| compound | symmetry | case | theory | remark | result |
|---|---|---|---|---|---|
| HgBeTe2 | I-42d | H(i) center | r2SCAN+rVV10 with HSE06 band edges | - | transition level above valence band (+1/-1) 0.91 eV; transition level below conduction band (+1/-1) 1.00 eV |
| ZrO2 | P42/nmc | Sc on Zr's site | r2SCAN with HSE06 band edges | - | transition level above valence band (+1/-1) 1.39 eV; transition level below conduction band (+1/-1) 4.32 eV |
| ferroelectric LiNbO3 | R3c | In on Li's site | HSE06 hybrid DFT | further charges may be stable | transition level above valence band (+2/+1) 4.33 eV; transition level below conduction band (+2/+1) 0.80 eV |
| Sr$_{3}$BN$_{3}$ | P4/mmm, No. 123 | C substituting for N, 2g (0, 0, 0.34) | r2SCAN with HSE06 band edges | - | transition level above valence band (0/-1) 0.03 eV; transition level below conduction band (0/-1) 1.30 eV |
| LaLuO$_{3}$ (lanthanum lutetium oxide) | Pnma, No. 62 | interstitial H | HSE06 hybrid DFT | further charges may be stable | transition level above valence band (+1/-1) 3.66 eV; transition level below conduction band (+1/-1) 2.70 eV |
| SrGa$_{2}$O$_{4}$ (strontium gallate) | P2$_{1}$, No. 4 | Si substituting for Ga, crystallographic site 2a located at 0.22, 0.67, 0.72 | HSE06 hybrid DFT | - | transition level above valence band (+1/0) 4.75 eV; transition level below conduction band (+1/0) 0.06 eV |
| amorphous La$_{0.2}$Al$_{0.2}$O$_{0.6}$ | - | Ti substituting for Al, average over sites | r2SCAN meta-GGA | the same calculation in HSE06 failed its lab check; a learned potential made the glass | transition level above valence band (+1/0) 2.95 eV; transition level above valence band (0/-1) 3.87 eV |
| Ba2(BO3)Br | P-3m1 | Br on O's site | DD-RSH-CAM | - | transition level above valence band (+1/0) 4.56 eV; transition level below conduction band (+1/0) 2.32 eV; transition level above valence band (0/-1) 5.04 eV; transition level below conduction band (0/-1) 1.84 eV |
| Mg$_{3}$TeO$_{6}$ (magnesium orthotellurate) | R3, No. 146 | native Te interstitial | HSE06 hybrid DFT | - | transition level above valence band (+4/+3) 2.37 eV; transition level below conduction band (+4/+3) 2.67 eV; transition level above valence band (+3/+2) 3.33 eV; transition level below conduction band (+3/+2) 1.71 eV |
| Zn$_{2}$SeS | P3m1, No. 156 | F substituting for Se | r2SCAN with HSE06 band edges | - | transition level above valence band (+1/-1) 2.08 eV; transition level below conduction band (+1/-1) 0.58 eV |
| Si2N2O | Cmc21 | C on N's site next to P on Si's site | r2SCAN meta-GGA | - | transition level above valence band (+1/0) 0.83 eV; transition level above valence band (0/-2) 4.95 eV |
| bridgmanite (magnesium metasilicate) | - | Li substituting for Mg | DD-RSH-CAM | further charges may be stable | transition level above valence band (0/-1) 2.17 eV; transition level below conduction band (0/-1) 7.71 eV |
| Ba$_{3}$Si$_{2}$As$_{4}$ | C2/c, No. 15 | O substituting for As, 8f site at (0.24, 0.43, 0.25) | HSE06 hybrid DFT | - | transition level above valence band (+1/0) 1.31 eV; transition level below conduction band (+1/0) 0.02 eV |
| Cs$_{2}$GeCl$_{6}$ (caesium hexachlorogermanate) | Fm$\bar{3}$m, No. 225 | O substituting for Cl | r2SCAN+rVV10 with HSE06 band edges | - | transition level above valence band (+1/0) 1.59 eV; transition level below conduction band (+1/0) 1.87 eV; transition level above valence band (0/-1) 2.40 eV; transition level below conduction band (0/-1) 1.07 eV |
| GaN (gallium mononitride) | - | pair made of Li substituting for Ga and P substituting for N | r2SCAN meta-GGA | Li_Ga–P_N can rearrange into a lower defect | transition level above valence band (-1/-2) 1.51 eV |
| GaAl$_{7}$O$_{12}$ (gallium aluminum oxide) | R$\bar{3}$, No. 148 | native Al interstitial | HSE06 hybrid DFT | further charges may be stable | transition level above valence band (+1/0) 7.40 eV; transition level below conduction band (+1/0) 0.05 eV |